Simulation summary

Q: What does DFT (r2SCAN) give for NaVN2 [R3]?
A: The formation energy is -0.87 eV/atom.

Q: What does DFT (r2SCAN) give for RhPt2 [Immm]?
A: The formation energy is -0.03 eV/atom.

Q: What does r2SCAN+rVV10 give for hafnium tritelluride (HfTe3) [P2_1/m]?
A: The formation energy is -0.73 eV/atom.

Task: estimate the DFT (r2SCAN) result for CaFe2As2 [I4/mmm].
Answer: formation energy -0.58 eV/atom

Task: estimate the DFT (r2SCAN) result for Ba2CrNpS6 [C2/m].
Answer: formation energy -1.80 eV/atom

Task: estimate the hybrid DFT (HSE06) result for Mg8ScPt6 [R-3] (remark: doubtful: it includes the strain energy of another functional's geometry).
Answer: formation energy -0.85 eV/atom

Q: What does DFT (r2SCAN) give for BaRuZnP [P4/nmm]?
A: The formation energy is -0.69 eV/atom.

Task: estimate the r2SCAN+rVV10 result for Rb2LiSrBr5 [Cmc21].
Answer: formation energy -2.08 eV/atom

Q: What does DFT (r2SCAN) give for VPd3 [P63/mmc]?
A: The formation energy is -0.28 eV/atom.

Q: What does DFT (r2SCAN) give for KNa2OsO5 [Immm]?
A: The formation energy is -1.53 eV/atom.

Q: What does r2SCAN+D3(BJ) give for TePI [P3m1]?
A: The formation energy is -0.05 eV/atom.

Task: estimate the DFT (r2SCAN) result for La4Pd3Rh [P-1] (P1-ordered, unlike-pair fraction 50%).
Answer: formation energy -0.85 eV/atom

Q: What does r2SCAN+U give for CeNbO4 [C2/c]?
A: The formation energy is -3.51 eV/atom.

Q: What does hybrid DFT (HSE06) give for HfZrPb4 [P-1]?
A: The formation energy is -0.04 eV/atom.

Task: estimate the r2SCAN+rVV10 result for Zn4Re2Te3O20 [P-3].
Answer: formation energy -1.41 eV/atom

Q: What does r2SCAN+rVV10 give for BaMgGeS4 [P21/m]?
A: The formation energy is -1.38 eV/atom.

Task: estimate the DFT (r2SCAN) result for AlB2-type TaB2 [P6/mmm].
Answer: formation energy -0.68 eV/atom
In experiments on it, the formation enthalpy is -209.3 kJ/mol (298 K).

Q: What does DFT (r2SCAN) give for Cu2AuZn [P4/mmm]?
A: The formation energy is -0.12 eV/atom.

Task: estimate the DFT (r2SCAN) result for Rh3Co4Ag [Pmm2].
Answer: formation energy 0.13 eV/atom

Task: estimate the DFT (r2SCAN) result for Sc4Ga3N7 [R3m].
Answer: formation energy -1.30 eV/atom

Q: What does vdW-DF-cx give for hexagonal GeSb4Te7 [P-3m1]?
A: The formation energy is -0.12 eV/atom.
Experiment gives it a formation enthalpy of -135.32 kJ/mol (layered tetradymite-like, 298 K, silver-saturated, extrapolated from 455-505 K, EMF of galvanic cells).

Q: What does DFT (r2SCAN) give for Ti6AgBi [Amm2]?
A: The formation energy is -0.06 eV/atom.

Task: estimate the DFT (r2SCAN) result for CoRhPt [C2/m].
Answer: formation energy -0.07 eV/atom

Q: What does DFT (r2SCAN) give for Zn4B6O13 [I-43m]?
A: The formation energy is -2.31 eV/atom.